Simulation summary

r2SCAN+rVV10 gives C5H6N2O5 (space group P-1, no. 2) an electron band mass of 5.70 m0.

r2SCAN+rVV10 gives NaPuGe2Br8 (space group P2/m, no. 10) an electron band mass of 20.00 m0.

r2SCAN+rVV10 gives K6CoS4 (space group P6_3mc, no. 186) an electron band mass of 2.10 m0.

r2SCAN+U gives Li2Mn3O7 (space group P-1, no. 2) an electron band mass of 1.90 m0.

r2SCAN+rVV10 predicts that K3PaU2As6 (space group C2/m, no. 12) has an electron band mass of 16.00 m0.

HISS+SOC gives Ag2UO4 (space group I4/mmm, no. 139) an electron band mass of 0.59 m0.

DFT (PBEsol) predicts that LuIn2GaN4 (space group P3m1) has an electron band mass of 0.12 m0.

r2SCAN+U predicts that Pb2CoTeO6 (space group P-1, no. 2) has an electron band mass of 0.64 m0.

DFT (PBEsol) predicts that NaAlPb2O6 (space group R3, no. 146) has an electron band mass of 0.27 m0.

vdW-DF2 gives trigonal Se (+4.5% strain along [11-20], no Poisson relaxation) an electron band mass of 0.23 m0.

r2SCAN+rVV10 predicts that C14H18N6 (space group P-1, no. 2) has an electron band mass of 3.40 m0.

DFT-LDA predicts that Cd4ZnS5 (space group I-4m2, no. 119) has an electron band mass of 0.12 m0.

TASK gives AgInP2SeS5 (space group P1, no. 1) an electron band mass of 0.48 m0.

MVS predicts that C18H12N4 (space group P-1, no. 2) has an electron band mass of 1.66 m0.

r2SCAN+U+rVV10 predicts that MnPdCl6 (space group P-31m) has an electron band mass of 3.40 m0.

r2SCAN+rVV10 predicts that KLiPbS2 (space group C2/m) has an electron band mass of 0.36 m0.